{"compound": "rhombohedral La2SbTe", "space_group": "R3m, no. 160", "method": "PBEsol", "Debye temperature from elastic wave velocities [K]": 209.6}
{"compound": "ScAgAl", "space_group": "P-6m2", "method": "PBEsol", "Debye temperature from elastic wave velocities [K]": 388.6}
{"compound": "Y2Co3RuSi2Ge2", "space_group": "Pmm2", "system": "1 + 1 superlattice", "method": "PET-OMat-S (machine-learned potential)", "Debye temperature from elastic wave velocities [K]": 427.6}
{"compound": "monoclinic ordered Ba1.5Sr1.5PbSi0.5Ge1.5", "space_group": "C2, no. 5", "method": "r2SCAN", "Debye temperature from elastic wave velocities [K]": 204.0}
{"compound": "rhombohedral CsLi2Sb", "space_group": "R-3m, no. 166", "method": "PBEsol", "Debye temperature from elastic wave velocities [K]": 193.8}
{"compound": "tetragonal CoPt4Fe3", "space_group": "I4/mmm, no. 139", "method": "PET-OMat-S (machine-learned potential)", "remark": "not the ground state", "Debye temperature from elastic wave velocities [K]": 337.8}
{"compound": "Mg2Y", "space_group": "I4/mmm", "method": "LDA", "Debye temperature from elastic wave velocities [K]": 325.4}
{"compound": "orthorhombic ordered Rb0.25K0.75I", "space_group": "Cmmm, no. 65", "system": "constrained to the RbTl3I4 lattice", "method": "r2SCAN", "Debye temperature from elastic wave velocities [K]": 131.5}
{"compound": "rhombohedral InGeSb", "space_group": "R-3m, no. 166", "method": "PBEsol", "Debye temperature from elastic wave velocities [K]": 195.2}
{"compound": "Cs2CuAuCl2Br4", "space_group": "I4/mmm", "method": "PBEsol", "Debye temperature from elastic wave velocities [K]": 133.6}
{"compound": "orthorhombic Ga5NAs4", "space_group": "Imm2, no. 44", "method": "PET-OMat-S (machine-learned potential)", "Debye temperature from elastic wave velocities [K]": 338.7}
{"compound": "Nb2TiVS5O3", "space_group": "Cm", "method": "SevenNet-l3i5 (machine-learned potential)", "Debye temperature from elastic wave velocities [K]": 302.2}
{"compound": "monoclinic Pd3AuIn", "space_group": "C2/c, no. 15", "method": "MACE-MPA-0 (machine-learned potential)", "Debye temperature from elastic wave velocities [K]": 232.6}
{"compound": "tetragonal ordered AlP0.25As0.5Sb0.25", "space_group": "P-4m2, no. 115", "method": "r2SCAN", "Debye temperature from elastic wave velocities [K]": 396.1}